Calculated properties

crystal, symmetry, theory, result, experiment
C15H13Br2CoN5S, "P-1, triclinic", r²SCAN+rVV10, energy above hull 319 meV/atom; cohesive energy 4.86 eV/atom; density 1.88 g/cm³, -
Ag2HgGeS4, Pc, r2SCAN, energy above hull 0.0 meV/atom; cohesive energy 3.04 eV/atom; density 5.53 g/cm³; formation energy with spin-orbit coupling -0.301 eV/atom, Ag2HgGeS4 (orthorhombic): density 5.629 g/cm³ (calculated from X-ray cell)
Rb3K3Te4S2, P-62m, r²SCAN+rVV10, energy above hull 53 meV/atom; cohesive energy 2.80 eV/atom; density 3.25 g/cm³; formation energy with spin-orbit coupling -1.007 eV/atom, -
Ba3InSe4Br, "I4/mcm, tetragonal", r²SCAN+rVV10, energy above hull 0.0 meV/atom; cohesive energy 4.39 eV/atom; density 5.45 g/cm³, -
C7H6S5, "P-1, triclinic", r²SCAN+rVV10, energy above hull 206 meV/atom; cohesive energy 4.53 eV/atom; density 1.75 g/cm³, -
Cu2ZnTiS4, I-42m, r2SCAN, energy above hull 37 meV/atom; cohesive energy 4.12 eV/atom; density 4.06 g/cm³, -
C20H22N4O6S2, "P-1, triclinic", r²SCAN+rVV10, energy above hull 259 meV/atom; cohesive energy 4.80 eV/atom; density 1.50 g/cm³, -
La2NTe, "Cccm, orthorhombic", r²SCAN+rVV10, energy above hull 24 meV/atom; cohesive energy 5.67 eV/atom; density 6.14 g/cm³; formation energy with spin-orbit coupling -1.729 eV/atom, -
CuPtSbS3, "P212121, orthorhombic", r2SCAN, energy above hull 0.0 meV/atom; cohesive energy 3.93 eV/atom; density 6.68 g/cm³; formation energy with spin-orbit coupling -0.417 eV/atom, -
Na3Al(BO3)2, "P-3m1, trigonal", r2SCAN, energy above hull 52 meV/atom; cohesive energy 5.53 eV/atom; density 2.80 g/cm³, -
Tl5LaBr8, "I-4, tetragonal", r²SCAN+rVV10, energy above hull 16 meV/atom; cohesive energy 3.33 eV/atom; density 6.63 g/cm³; formation energy with spin-orbit coupling -1.276 eV/atom, -
NaPuO(AsO4), "C2/c, monoclinic", r²SCAN+U, energy above hull 49 meV/atom; density 5.73 g/cm³, -
C12H9ClN4Pt, C2/c, r²SCAN+rVV10, energy above hull 281 meV/atom; cohesive energy 5.16 eV/atom; density 2.56 g/cm³; formation energy with spin-orbit coupling 0.028 eV/atom, -
FeNpTiO6, P42nm, r²SCAN+U, energy above hull 75 meV/atom; density 6.81 g/cm³; formation energy with spin-orbit coupling -2.860 eV/atom, -
Na2HgCdF6, "P21/c, monoclinic", r2SCAN, energy above hull 31 meV/atom; cohesive energy 3.28 eV/atom; density 5.48 g/cm³; formation energy with spin-orbit coupling -2.375 eV/atom, -
Y2CuAuO4, "P-6m2, hexagonal", r2SCAN, energy above hull 95 meV/atom; cohesive energy 5.88 eV/atom; density 6.56 g/cm³; formation energy with spin-orbit coupling -2.514 eV/atom, -